Computed values

According to r²SCAN, BiGdO4 [No. 14] (calculated at 300 K) has a 50% thermal conductivity accumulation frequency of 46 cm⁻¹ and a 90% thermal conductivity accumulation frequency of 142 cm⁻¹.
According to r2SCAN+rVV10, KAs4O6I [No. 191] (calculated at 300 K) has a 50% thermal conductivity accumulation frequency of 106 cm⁻¹ and a 90% thermal conductivity accumulation frequency of 226 cm⁻¹.
According to r2SCAN+rVV10, BiBa3O3Cl3 [No. 62] (calculated at 300 K) has a 50% thermal conductivity accumulation frequency of 27 cm⁻¹ and a 90% thermal conductivity accumulation frequency of 104 cm⁻¹.
At the r²SCAN level, BaGeTeO6 [No. 149] (calculated at 300 K) shows a 50% thermal conductivity accumulation frequency of 72 cm⁻¹ and a 90% thermal conductivity accumulation frequency of 272 cm⁻¹.
According to r2SCAN+rVV10, SnPtS4 [No. 10] (calculated at 300 K) has a 50% thermal conductivity accumulation frequency of 70 cm⁻¹ and a 90% thermal conductivity accumulation frequency of 126 cm⁻¹.
At the r2SCAN+rVV10 level, ordered Mg0.75Zn0.25Se [No. 215] (calculated at 600 K) shows a 50% thermal conductivity accumulation frequency of 45 cm⁻¹ and a 90% thermal conductivity accumulation frequency of 101 cm⁻¹.
At the r²SCAN level, SnFeMnTa [No. 216] (calculated at 300 K) shows a 50% thermal conductivity accumulation frequency of 72 cm⁻¹ and a 90% thermal conductivity accumulation frequency of 127 cm⁻¹.
At the r²SCAN level, tetragonal thulium pyrogermanate (calculated at 300 K) shows a 50% thermal conductivity accumulation frequency of 55 cm⁻¹ and a 90% thermal conductivity accumulation frequency of 97 cm⁻¹.
At the r²SCAN level, Al4HfC4 [No. 164] (calculated at 600 K) shows a 50% thermal conductivity accumulation frequency of 162 cm⁻¹ and a 90% thermal conductivity accumulation frequency of 413 cm⁻¹.
According to r²SCAN, BaB5O7F3 [No. 36] (calculated at 300 K) has a 50% thermal conductivity accumulation frequency of 166 cm⁻¹ and a 90% thermal conductivity accumulation frequency of 601 cm⁻¹.
According to r²SCAN, PtP2O6 [Pmna] (at 300 K) has a 50% thermal conductivity accumulation frequency of 64 cm⁻¹ and a 90% thermal conductivity accumulation frequency of 170 cm⁻¹.
At the r2SCAN+U level, CrInMnO4 [No. 74] (calculated at 300 K) shows a 50% thermal conductivity accumulation frequency of 60 cm⁻¹ and a 90% thermal conductivity accumulation frequency of 161 cm⁻¹.